Computed values

With r2SCAN+U, we obtain for Ta$_2$WO$_6$ (space group P4$_2$/mnm) a bulk modulus B of 238 GPa.
With r²SCAN, we obtain for PbSb2O6-type strontium metaantimonate a bulk modulus B of 102 GPa.